| compound | symmetry | method | mean distance from Be to its 6 nearest neighbours [Å] |
|---|---|---|---|
| Zn2Sn4CdBeTe8 | P-1 | PBEsol | 2.754 |